Calculated properties

We ran r2SCAN on Nb2FeCo3 (P63/mmc) and found that its CIELAB chroma is 3, its L* colour parameter is 83, its colour coordinate a* is 0.00, its b* is 3, its smallest principal plasma frequency ħω_p is 1.70 eV and its principal plasma energy ratio ħω_p,mid/ħω_p,max is 0.97.